Simulation summary

HfO6Pb2Ti in P4/mmm / revPBE / volume of the conventional unit cell 137.5 Å³ / number of atoms in the cell 10
LiNi3O6 in R3 / r²SCAN+U / volume of the unit cell (hexagonal axes, Z = 3) 267.6 Å³
ZrBr (zirconium(I) bromide) in R-3m / r²SCAN+rVV10 / unit cell volume (hexagonal axes) 301.5 Å³ / number of formula units Z 6 / volume per atom 25.13 Å³
KLaBiFeO6 in C2/m / r²SCAN+U / cell volume V (Z = 4) 533.2 Å³
Ga3Ge2Nd3O10S3 in P-62c / SCAN / volume of the conventional unit cell (Z = 2) 642.2 Å³
Sb in I41/amd / GGA-PBEsol / unit cell volume 112.8 Å³ / number of atoms in the cell 4
B2CeOs3 in P6/mmm / r²SCAN / cell volume 80.52 Å³ / number of atoms in the cell 6
AlBa3NbO12Ta2 in C2/m / HSE / unit cell volume 509.6 Å³ / number of atoms in the cell 38
CN2Ti3 in P-3m1 / CHGNet 0.3.0 (machine-learned potential) / conventional cell volume (Z = 1) 58.76 Å³
Al4CuTi in Amm2 / r²SCAN+rVV10 / cell volume V (Z = 2) 176.9 Å³
K3NaO8Te2 in P-3m1 / optB88-vdW / unit-cell volume 244.1 Å³ / number of formula units Z 1
Se3Sr4Te in Imma / PET-MAD-S 1.6+D3(BJ) (machine-learned potential) / cell volume V 1020 Å³ / number of formula units Z 4
BaRuO3 in P21/m / MACE-MPA-0 (machine-learned potential) / cell volume V 149.6 Å³ / number of atoms in the cell 10
Li4Se4Si in Cmcm / r²SCAN / volume of the unit cell 767.5 Å³ / number of formula units Z 4
β-MoSi2 in P6222 / PET-OMat-S (machine-learned potential) / unit cell volume 121.8 Å³ / number of atoms in the cell 9
HgIn4S3 in P2/c / r²SCAN / unit-cell volume (Z = 2) 379.3 Å³
Al4Cu4In3Sc4Sn in Immm / MACE-MPA-0 (machine-learned potential) / unit-cell volume (Z = 2) 576.7 Å³
AlNi3O6 in P2_1/m / r²SCAN / volume of the unit cell (Z = 2) 192.6 Å³
GeO7SiY2 in P4_3 / SevenNet-0+D3(BJ) (machine-learned potential) / volume of the unit cell (Z = 4) 561.8 Å³ / volume per atom 12.77 Å³
IrTi4Zr in C2/m / PET-OMat-S (machine-learned potential) / unit cell volume (12 atoms) 208.4 Å³ / volume per atom 17.36 Å³
β-trimagnesium diarsenide in P-3m1 / PBEsol+SOC / unit cell volume (5 atoms) 105.0 Å³ / volume per atom 21.00 Å³
BaCaIrAgN in Imma / HSE / conventional cell volume 451.2 Å³ / number of formula units Z 4
FeOCl (iron(III) oxychloride) in Pmmn / GGA-PBEsol / cell volume V 98.70 Å³ / number of formula units Z 2 / volume per atom 16.45 Å³
MoTa2W9 in P-3m1 / EAM (force field) / cell volume V 193.8 Å³ / number of formula units Z 1